DFT results

Calculations on the (100) surface of LaCu2Ge2 (I4/mmm) (6.4 Å film) with r2SCAN+rVV10 yield a theoretical band gap of 0.00 eV.
Calculations on Mg3In5Al4C4 (P-3m1) with r2SCAN+rVV10 yield a theoretical band gap of 0.00 eV.
Calculations on tetragonal C2N2Tl (I4_1/a) with HSE06 yield a theoretical band gap of 6.12 eV.
With r2SCAN+D4, we obtain for GaSb (under an applied pressure of 4 GPa) a theoretical band gap of 0.85 eV. As measured, GaSb (F-43m) at ambient pressure has a band gap of 0.73 eV (298 K).